DFT results

## orthorhombic LaAg2Au2 [Immm, no. 71]
r2SCAN+SOC results
unit cell volume: 215.9 Å³
number of atoms in the cell: 10

## Ti6In2O [Fm-3m]
SCAN results
volume of the conventional unit cell: 574.1 Å³
number of atoms in the cell: 36

## Ni6P [Pmmn]
PBE results
volume of the conventional unit cell: 157.4 Å³
number of atoms in the cell: 14

## tetragonal NbP [I4_1md, no. 109]
r2SCAN+rVV10 results
volume of the conventional unit cell (Z = 4): 126.9 Å³

## hexagonal MgCdCu3Sn [P6_3mc, no. 186]
PBEsol results
cell volume (12 atoms): 191.2 Å³

## B2 RuAl [Pm-3m]
PBE results
cell volume: 27.10 Å³
number of atoms in the cell: 2

## tetragonal Sr2Ca [I4/mmm, no. 139]
r2SCAN results
cell volume (Z = 2): 312.5 Å³

## Ag4Zn [C2/m]
AM05 results
volume of the unit cell (10 atoms): 162.7 Å³

## KHf2Se4 [P21/m]
r2SCAN+rVV10 results
conventional cell volume: 390.9 Å³
number of formula units Z: 2

## hexagonal YAlN2 [P-6m2, no. 187]
LDA results
cell volume V (Z = 1): 53.98 Å³

## orthorhombic NiPtAgCuAl4 [Pmm2, no. 25]
PET-OMat-S (machine-learned potential) results
unit-cell volume (Z = 1): 116.3 Å³

## Rb2NaLiZn2Se4 [C222]
optB88-vdW results
cell volume V (20 atoms): 520.7 Å³

## orthorhombic BaCu2HfS4 [I222, no. 23]
r2SCAN results
unit cell volume (Z = 2): 385.0 Å³

## tetragonal BaNi2Ge2 [I4/mmm, no. 139]
r2SCAN results
unit cell volume: 203.0 Å³
number of formula units Z: 2
volume per atom: 20.30 Å³

## tetragonal HfV2Mn3 [P4/mmm, no. 123]
PBEsol results
cell volume (6 atoms): 75.86 Å³

## cubic GaBi [Fm-3m, no. 225]
r2SCAN+rVV10 results
unit cell volume (Z = 4): 205.4 Å³
volume per atom: 25.68 Å³

## Bi4SeS4Te [Cm]
PBE+D3 results
cell volume V: 563.2 Å³
number of formula units Z: 2

## Pt3S2Se4 [C2/m]
rev-vdW-DF2 results
conventional cell volume (18 atoms): 362.1 Å³

## rhombohedral La2ZnHfO6 [R-3, no. 148]
r2SCAN results
volume of the unit cell (hexagonal axes, Z = 3): 396.0 Å³

## rhombohedral Cd2Zn3S4Se [R3m, no. 160]
PBE results
unit-cell volume (hexagonal axes): 695.1 Å³
number of formula units Z: 3
volume per atom: 23.17 Å³

## tetragonal Al4PAs3 [I-42m, no. 121]
LDA results
unit cell volume: 348.4 Å³
number of formula units Z: 2
volume per atom: 21.78 Å³

## tetragonal IrCuMgGa [I-4m2, no. 119]
PET-MAD-S 1.6 (machine-learned potential) results
unit-cell volume: 111.8 Å³
number of atoms in the cell: 8

## monoclinic NiCuAl [Cm, no. 8]
PBE results
conventional cell volume (Z = 4): 148.3 Å³

## cubic NbPt3 [Pm-3m, no. 221]
PBEsol results
volume of the conventional unit cell: 61.60 Å³
number of atoms in the cell: 4